Simulation summary

Task: estimate the r2SCAN meta-GGA result for orthorhombic CaCu$_{2}$ZnAl [Imm2].
Answer: unit cell volume 174.4 Å³ and number of formula units Z 2

Q: What does HSE06 hybrid DFT give for laurionite-type SrHOI?
A: The unit-cell volume (Z = 4) is 362.0 Å³.

Q: What does MACE-MPA-0 (machine-learned potential) give for InAu2SnBi [C2/m]?
A: The unit cell volume (Z = 4) is 522.5 Å³ and the volume per atom is 26.12 Å³.

Q: What does DFT-LDA give for tetragonal NiHfAs$_{2}$ [P4/nmm]?
A: The unit cell volume is 121.8 Å³ and the number of atoms in the cell is 8.

Q: What does r2SCAN+U give for orthorhombic FeOF [Pca2$_{1}$]?
A: The unit cell volume (Z = 4) is 130.8 Å³.

Task: estimate the HSE06 hybrid DFT result for Y2PTe [R-3m].
Answer: unit cell volume (hexagonal axes) 307.7 Å³, number of formula units Z 3 and volume per atom 25.64 Å³

Q: What does r2SCAN meta-GGA give for rhombohedral Y$_{2}$Ru$_{2}$Zn$_{15}$ [R$\bar{3}$m]?
A: The unit cell volume (hexagonal axes) is 872.7 Å³ and the number of atoms in the cell is 57.

Task: estimate the rev-vdW-DF2 result for monoclinic ordered Hf$_{0.5}$Ti$_{0.5}$MoSi$_{4}$ [P2].
Answer: cell volume 173.2 Å³ and number of atoms in the cell 12